At the r2SCAN+rVV10 level, cubic HfO2(110) on top of zinc-blende BeTe(110) shows a work of interfacial separation of 0.84 J/m^2, a shortest nearest-neighbour distance across the interface of 1.47 angstrom and a potential step due to the interface dipole of -0.66 eV.
According to r2SCAN+rVV10, trigonal Te(10-10) on top of monoclinic Ba2Bi2O5(100) has a work of interfacial separation of 0.32 J/m^2, a shortest nearest-neighbour distance across the interface of 2.14 angstrom and a potential step due to the interface dipole of 1.19 eV.
At the r2SCAN+rVV10 level, delafossite PtCoO2(0001) on top of hexagonal Li3As(0001) (remark: this method failed a lab check: work of separation) shows a work of interfacial separation of 2.60 J/m^2.
According to r2SCAN+rVV10, the RuAl(110)/ζ-Fe2N-structured Mo2C(111) interface has a work of separation (WoS) of 3.60 J/m^2, a Wad (capped at 2γ_metal) of 3.60 J/m^2, a contact angle of 70.5 ° and a separation between the metal and substrate slabs of 1.66 angstrom.
At the r2SCAN+rVV10 level, P63mc InN(10-10) on C2/c SrSiO3(100), fit 2 shows a work of interfacial separation of 1.18 J/m^2, a shortest nearest-neighbour distance across the interface of 2.10 angstrom and a potential step due to the interface dipole of 1.42 eV.
At the r2SCAN+rVV10 level, hexagonal Zr(10-11) on top of SnSe(100) [Pnma] (remark: this method failed a lab check: work of separation) shows a work of interfacial separation of 2.65 J/m^2.
At the r2SCAN+rVV10 level, P63/mcm Ti5Si3(10-10) on I41/amd Sn(101) shows a work of interfacial separation of 2.82 J/m^2, a shortest nearest-neighbour distance across the interface of 2.67 angstrom and a Φ(Ti5Si3) − Φ(Sn) of -0.53 eV.
According to r2SCAN+rVV10, trigonal BaMg2Sb2(0001) on top of rhombohedral Sb2Te3(0001) has a work of interfacial separation of 0.407 J/m^2, a shortest nearest-neighbour distance across the interface of 3.01 angstrom and a potential step due to the interface dipole of -0.00328 eV.
According to r2SCAN+rVV10, Fm-3m Ag(110) on P21/m HfS3(001) (remark: this method failed a lab check: work of separation) has a work of interfacial separation of 0.906 J/m^2.
According to r2SCAN+rVV10, the Rh(111)/bixbyite-structured Y2O3(110) interface (remark: this method failed a lab check: a work of adhesion's change between two substrates) has a work of separation (WoS) of 1.98 J/m^2, a Wad (capped at 2γ_metal) of 1.98 J/m^2 and a contact angle of 105 °.
According to r2SCAN+rVV10, rutile IrO2(100) on top of cubic MgAl2O4(110) (remark: this method failed a lab check: work of separation) has a work of interfacial separation of 2.49 J/m^2.
According to r2SCAN+rVV10, F-43m InSb(111)A on Pnma SnSe(100) has a work of interfacial separation of 0.466 J/m^2 and a shortest nearest-neighbour distance across the interface of 3.01 angstrom.
According to r2SCAN+rVV10, cubic YH2(110) on top of monoclinic Cu2SnS3(010) (remark: this method failed a lab check: work of separation) has a work of interfacial separation of 2.94 J/m^2.
At the r2SCAN+rVV10 level, orthorhombic Pd3S(110) on top of tetragonal AgInS2(101) (remark: this method failed a lab check: work of separation) shows a work of interfacial separation of 1.57 J/m^2.
At the r2SCAN+rVV10 level, P21/m HfS3(001) on I-42d CuGaS2(110) shows a work of interfacial separation of 0.300 J/m^2, a shortest nearest-neighbour distance across the interface of 2.38 angstrom and a potential step due to the interface dipole of -0.625 eV.
According to r2SCAN+rVV10, Fm-3m YH2(111) on Ia-3 Gd2O3(110), fit 2 (remark: this method failed a lab check: work of separation) has a work of interfacial separation of 0.853 J/m^2.
According to r2SCAN+rVV10, CsCl-type NdCd(111) on top of monoclinic ZnSiO3(100) (remark: this method failed a lab check: work of separation) has a work of interfacial separation of 2.83 J/m^2.
At the r2SCAN+rVV10 level, the CuAu(101)/thortveitite-structured Sc2Si2O7(111) interface (remark: this method failed a lab check: a work of adhesion's change between two substrates) shows a work of separation (WoS) of 0.830 J/m^2, a Wad (capped at 2γ_metal) of 0.828 J/m^2 and a contact angle of 114 °.
At the r2SCAN+rVV10 level, P63/mmc CrSb(0001) on Fm-3m Cu(110) shows a work of interfacial separation of 3.01 J/m^2, a shortest nearest-neighbour distance across the interface of 2.46 angstrom and a Φ(CrSb) − Φ(Cu) of -0.996 eV.
According to r2SCAN+rVV10, 2L-TaRuSe4 (remark: this method failed a lab check: work of separation) has an interlayer separation energy of 0.360 J/m^2.
According to r2SCAN+rVV10, the Tl(0001)/A-type sesquioxide-structured La2O3(0001) interface (remark: this method failed a lab check: a work of adhesion's change between two substrates) has a work of separation (WoS) of 0.48 J/m^2, a Wad (capped at 2γ_metal) of 0.48 J/m^2 and a contact angle of 89 °.
According to r2SCAN+rVV10, rhombohedral GaF3(01-12) on top of rhombohedral InBO3(10-11) has a work of interfacial separation of 1.08 J/m^2, a shortest nearest-neighbour distance across the interface of 1.86 angstrom and a potential step due to the interface dipole of 1.96 eV.
At the r2SCAN+rVV10 level, fcc Au(111) on top of α-Cr2O3(0001) (remark: this method failed a lab check: work of separation) shows a work of interfacial separation of 1.20 J/m^2.
According to r2SCAN+rVV10, L12 CuAu3(111) on top of hexagonal V2AlC(0001) has a work of interfacial separation of 4.46 J/m^2, a shortest nearest-neighbour distance across the interface of 2.70 angstrom and a Φ(CuAu3) − Φ(V2AlC) of 0.159 eV.